Computed values

1. barium triselenide (BaSe3) (#113): HSE06 volume of the unit cell 230.8 Å³, number of formula units Z 2
2. lithium peroxide (Li2O2) (#187): r2SCAN volume of the unit cell (4 atoms) 32.76 Å³
3. PbF4 (R-3): r2SCAN volume of the unit cell (hexagonal axes, 45 atoms) 758.3 Å³, volume per atom 16.85 Å³
4. Ba4Pd3Cu (#25): r2SCAN volume of the unit cell 249.0 Å³, number of atoms in the cell 8
5. AuAlSe2 (I-42d): r2SCAN+rVV10 volume of the unit cell 382.2 Å³, number of atoms in the cell 16, volume per atom 23.89 Å³
6. Mg3PCl3 (#221): PBEsol volume of the unit cell 139.6 Å³, number of atoms in the cell 7
7. Cs5Nb2S4Br9 (Immm): r2SCAN+rVV10 volume of the unit cell (Z = 2) 1344 Å³
8. HfTiON2 (#107): r2SCAN volume of the unit cell (10 atoms) 156.8 Å³